{"formula": "Ge", "sg": "C2/m", "xc": "CHGNet 0.3.0 (machine-learned potential)", "unit cell volume (16 atoms) [Å³]": 397.5, "volume per atom [Å³]": 24.85}
{"formula": "V12Re3Ru", "sg": "Pm-3m", "xc": "r2SCAN", "unit cell volume [Å³]": 213.8, "number of atoms in the cell": 16, "volume per atom [Å³]": 13.36}
{"formula": "Sb4O2S2TeSe", "sg": "P1", "xc": "r²SCAN+D3(BJ)", "unit cell volume (10 atoms) [Å³]": 237.5, "volume per atom [Å³]": 23.75}
{"formula": "CrCo6Be5", "sg": "Cmmm", "xc": "r2SCAN", "unit cell volume (24 atoms) [Å³]": 213.4, "volume per atom [Å³]": 8.890}
{"formula": "Cr2GaC MAX phase", "sg": "P63/mmc", "xc": "MS1", "unit cell volume [Å³]": 86.99, "number of formula units Z": 2}
{"formula": "orthorhombic Ta-Ni-Pt compound Ta6NiPt3", "sg": "Amm2", "xc": "r2SCAN", "unit cell volume (20 atoms) [Å³]": 330.4, "volume per atom [Å³]": 16.52}
{"formula": "orthorhombic AlBN2", "sg": "Amm2", "xc": "rev-vdW-DF2", "unit cell volume [Å³]": 85.17, "number of formula units Z": 2, "volume per atom [Å³]": 10.65}
{"formula": "delafossite AgAlO2", "sg": "R-3m", "xc": "PET-OMat-S+D3(BJ) (machine-learned potential)", "unit cell volume (hexagonal axes, Z = 3) [Å³]": 132.6, "volume per atom [Å³]": 11.05}
{"formula": "L12 Ni3Fe", "xc": "BLYP", "unit cell volume (Z = 1) [Å³]": 46.53}
{"formula": "tetragonal Cs2Sr2AsBi", "sg": "P4mm", "xc": "vdW-DF3-opt1", "unit cell volume [Å³]": 260.4, "number of atoms in the cell": 6}
{"formula": "cubic La-Y-Ni-Cu compound LaYNiCu", "sg": "F-43m", "xc": "r2SCAN", "unit cell volume [Å³]": 345.2, "number of atoms in the cell": 16, "volume per atom [Å³]": 21.57}
{"formula": "tetragonal Ru4Pt2CoNiAl8", "sg": "I4/mmm", "xc": "PET-OMat-S (machine-learned potential)", "unit cell volume (Z = 2) [Å³]": 429.8}